According to r2SCAN, PdIr$_4$V$_5$ (space group P4/mmm, #123) has a volume of 13.8 Å³ per atom. At the r2SCAN level, Na3LiP2O7 (space group C2221) (at 300 K) shows a lattice thermal conductivity within one 100 nm grain (a) of 1.1 W/(m K), a lattice thermal conductivity within one 100 nm grain (b) of 0.82 W/(m K) and a lattice thermal conductivity within one 100 nm grain (c) of 0.99 W/(m K). At the vdW-DF-C09 level, MoAs$_2$ (space group C2/m, #12) (starting from the C2 structure) (remark: doubtful: it includes the strain energy of another functional's geometry) shows an energy of formation of -0.22 eV per atom. At the r2SCAN+U level, SrMo$_3$B$_4$O$_{12}$ (space group P1, #1) (remark: without LO-TO splitting) shows a top optical phonon of 1371 cm⁻¹. At the r2SCAN level, In$_3$AgBa$_2$ (space group Cm, #8) shows a log moment slope with log volume of -3.43 and a hydrostatic bulk modulus of 33.6 GPa. According to r2SCAN+rVV10, Ag2CoGe2Te5 (space group P21) has a volume of 25.4 Å³ per atom. At the r2SCAN level, GaRh$_5$Sc$_4$ (space group P4/mmm, #123) shows a permittivity at 633 nm (ε1) of -3.0 and a permittivity at 633 nm (ε2) of 13. According to r2SCAN+rVV10, an Ar(100)/Rh$_2$O$_3$(100) junction has a work of separation of 0.39 J/m², a shortest distance across of 2.63 Å and an interface dipole of -1.43 eV. According to PET-OMat-S+D3(BJ) (machine-learned potential), Al$_2$InS$_3$ (space group C2/m, #12) has a lowest optical phonon at the zone centre (negative if imaginary) of 58.58 cm⁻¹. According to r2SCAN, MgLa$_7$ (space group Fm$\bar{3}$m, #225) has a unscreened plasma energy of free electrons of 2.91 eV, a lowest plasmon of 9.83 eV, a plasmonic quality −ε1/ε2 at 633 nm of 0.92, a sunlight absorbed by an opaque piece of 25 %, a daylight through a 10 nm film of 20 % and a mean interband ε2 from 800 to 2500 nm of 71. According to evGW0@r2SCAN, Al$_8$NP$_7$ (space group P$\bar{4}$m2, #115) has a calculated band gap of 1.71 eV. According to Boltzmann equation in PET-MAD, on a structure that the potential relaxed and DFT didn't, kesterite SnZnAg$_2$Te$_4$ (temperature: 300) has a mean lattice thermal conductivity at 300 K by the Boltzmann equation in a learned potential of 1.93 W/(m K), a lattice thermal conductivity in its best direction at 300 K by the Boltzmann equation in a learned potential of 1.94 W/(m K), a lattice thermal conductivity in its worst direction at 300 K by the Boltzmann equation in a learned potential of 1.91 W/(m K), a ratio of the best direction's lattice thermal conductivity to the worst's at 300 K by the Boltzmann equation in a learned potential of 1.02, a mean lattice thermal conductivity with one isotope of each element at 300 K by the Boltzmann equation in a learned potential of 1.94 W/(m K) and a mean width of the phonons, as a share of their frequency, at 300 K by the Boltzmann equation in a learned potential of 3.12 %.